CsTlPb [No. 8] by DFT-r2SCAN => absorptive part ε_2 of the interband dielectric function averaged from 800 to 2500 nm 5.2
Ni7Rh2Cu2 [No. 2] by r2SCAN+SOC => spin magnetization μ₀M 0.64 T
BaSrMgF6 [No. 163] by DFT-r2SCAN => compression modulus 53 GPa
glassy Hf23.3Al5.8Zr5.1O65.7 by r2SCAN with HSE06's shift (remark: a learned potential made the glass) => calculated Tauc bandgap E_g 5.408 eV, n (λ = 633 nm) 2.061
Ba6Sb2AsBr3 [No. 12] by r2SCAN+rVV10 => calculated direct band gap with SOC 1.17 eV
La4MgNi [No. 216] by DFT-r2SCAN => density of states at the Fermi level 0.95 per eV per atom
Ta3Fe8Pt [No. 160] by DFT-r2SCAN => Pt-projected spin moment magnitude from a calculation with spin-orbit coupling 0.22 μB, net spin moment with SOC 16.54 μB per formula unit
amorphous Al54Mg46 oxynitride with 29% N by DFT-r2SCAN (remark: a learned potential made the glass) => static dielectric constant 9.516
WGe2 [I4/mmm], -2% biaxial strain in the (001) plane by SevenNet-l3i5 (machine-learned potential) => softest optical mode frequency at q = 0 (negative if unstable) 141.2 cm-1
MoNF3 [No. 2] by r2SCAN+rVV10 shifted to the HSE06 gap => real part of the refractive index at 589 nm with the electric field 35° off the a axis 1.79, n (λ = 589 nm, E at 48° to c) 2.06, n (λ = 589 nm, E at 39° to b) 2.15
baddeleyite-type HfO2, Sr-Sc pair (SrHf–ScHf) by DFT-HSE06 (remark: the host may rearrange around Sc_Hf–Sr_Hf(-1); the host may rearrange around Sr_Hf(0)) => binding energy for Sc(Hf)^-1 + Sr(Hf)^0 → (Sc(Hf)-Sr(Hf))^-1 (energy cost of separating the pair) 0.63 eV
Ca4GeTeSe4 [No. 87] by DFT-r2SCAN => lattice parameter along the a axis 9.487 angstrom, lattice parameter c 5.946 angstrom, calculated density 4.198 g/cm³, average nearest-neighbor distance 2.921 angstrom
LuBrI2 [No. 11] by r2SCAN+D3(BJ) => calculated minimum vertical band gap 2.968 eV
Ag4Hg3Sn2Se9 [No. 1] by r2SCAN+rVV10 and r2SCAN => ⟨ε_∞⟩ 9.30
Y2S2Te [No. 164] by TASK => orientationally averaged effective hole mass (harmonic average) 0.452 mₑ
Mg2CdZnS4 [No. 121], Zn vacancy (VZn) by DD-RSH-CAM (remark: further charges may be stable) => E(0/-2) - E_VBM 2.08 eV, E_CBM - E(0/-2) 2.23 eV
U2Co2Al [P4/mbm] by DFT-r2SCAN => magnetic moment at the U site 1.59 μB, magnetic moment at the Co site -0.63 μB
CaMgRh2Ge2 [P4mm] by DFT-r2SCAN => formation energy per atom -0.69 eV per atom
HfZr3N2 [P-3m1], neutral N vacancy (next to 2 Hf and 4 Zr), 36-atom cell by r2SCAN+SOC => density of electronic states g(E) within roughly 0.4 eV on either side of the Fermi level 0.662 states/eV per atom
Ca2AuO2Br [R-3m] by BEEF-vdW => volume per atom 20.8 A^3/atom
Dy12Re5C15 [No. 189] by DFT-r2SCAN => formation energy per atom -0.53 eV per atom
P-3m1 ThCu2P2(0001)/P-3m1 SnSe2(0001) heterostructure by r2SCAN+rVV10 with HSE06 band edges => valence band step from SnSe2 to ThCu2P2 0.775 eV, conduction band step from SnSe2 to ThCu2P2 -0.145 eV
CaZn2Ge2 [I4/mmm] by DFT-r2SCAN => principal component of the electric field gradient at the calcium site 0.78 ×10²¹ V/m², Ca quadrupolar asymmetry parameter η_Q 0.00, magnitude of the Ca quadrupole coupling constant 0.767 MHz, Ca NQR frequency ν_NQR (highest line) 0.164 MHz, principal component of the electric field gradient at the zinc site -2.20 ×10²¹ V/m², Zn quadrupolar asymmetry parameter η_Q 0.00
Sc2Pd2Au [C2/c] by DFT-r2SCAN => density of states at the Fermi level 0.52 per eV per atom